Simulation summary

Rb₂Te₃ (Pnma, orthorhombic) by r²SCAN+rVV10 => density 4.60 g/cc, signed distance to the hull of all other phases (positive above) -22 meV/atom, cohesive energy 2.71 eV atom⁻¹
CdIn₂SiO₆ (R3, rhombohedral) by DFT-HSE06 => conduction-band effective mass 0.25 m0
C₁₄H₁₆N₂ (P2₁/c, monoclinic) by r²SCAN+rVV10 shifted to the HSE06 gap => refractive index n along [010] at λ = 589 nm 1.68, principal refractive index at 589 nm (37° from a) 1.83, principal refractive index at 589 nm (axis inclined 37° to c) 2.08
SrFe₂O₆ (P6₃/mcm, hexagonal), on the lattice of SrRu2O6 by PBEsol+U => maximum spin magnetic moment on a single atom 3.102 μB